AgGe2Br5 (C2/m) by DD-RSH-CAM with spin-orbit coupling → calculated DD-RSH-CAM minimum direct gap minus fundamental gap 0.16 eV
Sr<sub>2</sub>PH (P2<sub>1</sub>/c, monoclinic) by DD-RSH-CAM with spin-orbit coupling → calculated DD-RSH-CAM minimum direct gap minus fundamental gap 0.13 eV
AgInSe2 (Pmc21) by DD-RSH-CAM with spin-orbit coupling → calculated DD-RSH-CAM minimum direct gap minus fundamental gap 0.00 eV